Computed values

According to r2SCAN meta-GGA, BiCaO6SrY (P-1) has a net moment per formula unit of 0.00 μB.

According to PBE+U, HfMn3O12Sr4 (Cmmm) (remark: another spin order may be lower) has a net moment per formula unit of 3.50 μB.

At the r2SCAN+rVV10 level, LiPb4GdTh6Cl36 (P-3) (remark: the magnetic order is undecided) shows a net moment per formula unit of 7.00 μB.

At the HSE06 hybrid DFT level, MnMoO6Te (P21212) (remark: not the ground state) shows a net moment per formula unit of 5.00 μB.

According to r2SCAN+U, Ca7Ni12MnO32 (Cm) (remark: the magnetic order is undecided) has a net moment per formula unit of 5.00 μB.

According to r2SCAN+U, Mn2O5Ti (Cc) has a net moment per formula unit of 8.0 μB.

At the r2SCAN meta-GGA level, B2Gd3Ni7 (P63/mmc) (remark: the magnetic order is undecided) shows a net moment per formula unit of 7.18 μB.

At the r2SCAN+rVV10 level, spinel magnesium chromite (remark: in its own antiferromagnetic order) shows a net moment per formula unit of 0.00 μB.

At the DFT (PBE) level, AlIr2V (Fm-3m) shows a net moment per formula unit of 2.0 μB.

According to r2SCAN meta-GGA, OSSi (P41) has a net moment per formula unit of 0.00 μB.

According to DFT (PBE), B35 iron germanide (remark: other calculations of this phase find no net moment) has a net moment per formula unit of 1.37 μB.

At the r2SCAN meta-GGA level, Er2Ge3Zn (Pnma) (remark: 4f moments left out) shows a net moment per formula unit of 0.00 μB.

At the DFT (PBEsol) level, NiAs-type iron selenide (remark: other calculations of this phase find no net moment) shows a net moment per formula unit of 2.51 μB.

At the r2SCAN+U level, NiCr2O4 (Imma) (remark: the magnetic order is undecided) shows a net moment per formula unit of 0.00 μB.

At the r2SCAN meta-GGA level, Ge2MnTi (Pbam) shows a net moment per formula unit of 0.00 μB.

According to HSE06 hybrid DFT, HfSe6VZr (P312) (remark: another spin order may be lower) has a net moment per formula unit of 1.60 μB.

According to DFT-LDA, A15 vanadium-gallium has a net moment per formula unit of 0.00 μB.

At the r2SCAN meta-GGA level, NbReO6 (P21/m) shows a net moment per formula unit of 0.00 μB.

At the r2SCAN meta-GGA level, HgRh2Th2 (P4/mbm) shows a net moment per formula unit of 0.00 μB.

At the r2SCAN+rVV10 level, LiZn2GaS4 (I-42m) shows a net moment per formula unit of 0.00 μB.

According to r2SCAN+rVV10, La3RuSbSiO2Br (P4/nmm) has a net moment per formula unit of 0.00 μB.

According to HSE06 hybrid DFT, Cr7Se8 (C2/m) has a net moment per formula unit of 26.00 μB.

At the r2SCAN meta-GGA level, Am2O9P2 (Cmce) shows a net moment per formula unit of 0.00 μB.

At the r2SCAN meta-GGA level, Bi7O48Ru16V (P-31m) shows a net moment per formula unit of 0.00 μB.

According to r2SCAN meta-GGA, Ge3LaMo (P63/mmc) has a net moment per formula unit of 0.00 μB.

At the r2SCAN meta-GGA level, IrLi4O5 (I4/m) shows a net moment per formula unit of 0.00 μB.

According to r2SCAN meta-GGA, Au2Ti4Zn5 (P2/m) has a net moment per formula unit of 0.04 μB.

According to r2SCAN+rVV10, BiLaOSe2 (R-3m) has a net moment per formula unit of 0.00 μB.

According to r2SCAN meta-GGA, CoCu7 (P-6m2) (remark: another spin order may be lower) has a net moment per formula unit of 1.5 μB.

According to r2SCAN meta-GGA, Ba4SbCl5 (Immm) has a net moment per formula unit of 0.00 μB.

At the r2SCAN meta-GGA level, InSn2Sb (R3m) shows a net moment per formula unit of 0.00 μB.

At the r2SCAN meta-GGA level, Cl6OsTl (R-3m) shows a net moment per formula unit of 0.00 μB.